crystal, space group, system, theory, remark, result
orthorhombic yttrium monoaluminate, -, "N_O center, Wyckoff 8d, x = 0.21, y = 0.54, z = 0.71", hybrid DFT (HSE06), further charges may be stable, ZPL (e⁻ capture at q = 0) 5.07 eV; reorganization energy for electron capture by the q = 0 defect 1.17 eV; average phonon energy for electron capture in charge state 0 69 meV; lower bound on the Huang–Rhys factor S for electron capture in charge state 0 16.8; classical barrier for nonradiative electron capture in the 0 charge state 3.26 eV; vertical emission energy for radiative electron capture by the 0 state 3.90 eV
Ba3Al4O9, P-1, O_i center, r2SCAN with HSE06 band edges, further charges may be stable, ZPL (e⁻ capture at q = 0) 2.73 eV; classical barrier for nonradiative electron capture in the 0 charge state 0.01 eV
schafarzikite-type MgSb2O4, -, Mg_i center, r2SCAN with HSE06 band edges, further charges may be stable, "zero-phonon line for hole capture in charge state +1 1.95 eV; dFC (hole capture, initial charge state +1) 0.73 eV; average phonon energy for hole capture in charge state +1 42 meV; lower bound on the HR factor for hole capture at charge +1 17.4; classical energy barrier for hole capture by multiphonon emission at charge +1 0.51 eV; peak photon energy emitted if hole capture by the +1 charge state is radiative 1.22 eV"
cuspidine-type Pr4Ga2O9, -, "v_Pr center, Wyckoff position 4e at (0.17, 0.62, 0.57)", r2SCAN with HSE06 band edges, further charges may be stable, ZPL (e⁻ capture at q = -1) 3.20 eV; reorganization energy for electron capture by the q = -1 defect 3.51 eV
Li3BS3, Pnma, "P on S's site, site 4c at 0.3 0.25 0.16", r2SCAN with HSE06 band edges, -, "zero-phonon line for hole capture in charge state -1 2.13 eV; dFC (hole capture, initial charge state -1) 0.77 eV; average phonon energy for hole capture in charge state -1 43 meV; lower bound on the HR factor for hole capture at charge -1 17.9; classical energy barrier for hole capture by multiphonon emission at charge -1 0.60 eV; peak photon energy emitted if hole capture by the -1 charge state is radiative 1.36 eV"
ZnBeSe2, I-42d, vanadium substituting for zinc, r2SCAN with HSE06 band edges, -, ZPL (e⁻ capture at q = +1) 2.14 eV; reorganization energy for electron capture by the q = +1 defect 0.35 eV; average phonon energy for electron capture in charge state +1 36 meV; lower bound on the Huang–Rhys factor S for electron capture in charge state +1 9.8; classical barrier for nonradiative electron capture in the +1 charge state 2.26 eV; vertical emission energy for radiative electron capture by the +1 state 1.79 eV
caesium hydroxide, Pnma, v_O center, r2SCAN with HSE06 band edges, further charges may be stable, ZPL (e⁻ capture at q = +1) 2.95 eV; reorganization energy for electron capture by the q = +1 defect 2.93 eV
1T-zirconium(IV) selenide, -, Nb_Zr center, r2SCAN+rVV10 with HSE06 band edges, -, "zero-phonon line for hole capture in charge state 0 0.50 eV; dFC (hole capture, initial charge state 0) 0.21 eV; peak photon energy emitted if hole capture by the 0 charge state is radiative 0.29 eV; emission FWHM at 300 K for hole capture in charge state 0 0.25 eV"
barium monotelluride, P6_3/mmc, Sb_Te center, r2SCAN+rVV10 with HSE06 band edges, -, ZPL (e⁻ capture at q = 0) 1.16 eV; reorganization energy for electron capture by the q = 0 defect 0.27 eV; average phonon energy for electron capture in charge state 0 13 meV; lower bound on the Huang–Rhys factor S for electron capture in charge state 0 21.1; classical barrier for nonradiative electron capture in the 0 charge state 0.71 eV; vertical emission energy for radiative electron capture by the 0 state 0.89 eV
cuprous aluminum tetrabromide, P-42c, v_Br center, r2SCAN+rVV10 with HSE06 band edges, further charges may be stable, ZPL (e⁻ capture at q = +1) 2.08 eV; reorganization energy for electron capture by the q = +1 defect 0.79 eV; vertical emission energy for radiative electron capture by the +1 state 1.28 eV; emission bandwidth at 300 K for electron capture by a center of charge +1 0.49 eV
dirubidium tungstate, C2/m, "Sr_Rb center, 4i Wyckoff site with reduced coordinates (0.34, 0, 0.26)", r2SCAN with HSE06 band edges, -, "zero-phonon line for hole capture in charge state 0 5.31 eV; dFC (hole capture, initial charge state 0) 1.52 eV; average phonon energy for hole capture in charge state 0 55 meV; classical energy barrier for hole capture by multiphonon emission at charge 0 2.35 eV; peak photon energy emitted if hole capture by the 0 charge state is radiative 3.79 eV; emission FWHM at 300 K for hole capture in charge state 0 0.77 eV"
Al4SiO8, C2/m, O_i center, r2SCAN with HSE06 band edges, -, ZPL (e⁻ capture at q = 0) 4.01 eV